Formula & Symmetry & Functional & Result \\
\hline
rhombohedral CaGe$_{3}$Se$_{4}$ & R3 & B3LYP & cell volume V (hexagonal axes, 24 atoms) 669.4 Å³ \\
tetragonal Mn$_{2}$HF$_{3}$ & P4/nmm & r2SCAN+U & volume of the conventional unit cell 131.0 Å³; number of formula units Z 2 \\
orthorhombic intermetallic TaWAu$_{8}$ & Cmmm & HSE06 & cell volume 344.0 Å³; number of formula units Z 2 \\
hexagonal manganese nickel germanide (Mn$_{2}$NiGe$_{2}$) & P$\bar{6}$m2 & r2SCAN & cell volume (5 atoms) 73.85 Å³; volume per atom 14.77 Å³ \\